| crystal | symmetry | method | result |
|---|---|---|---|
| R-3m Sb2Te2Se(0001) on P-3m1 Ge2Sb2Te5(0001) | - | r2SCAN+rVV10 with HSE06 band edges | ΔEv (film relative to the substrate) -0.0640 eV; ΔEc (film relative to the substrate) -0.190 eV |
| V2NiPd6 | Fmmm | r2SCAN meta-GGA | K0 182 GPa |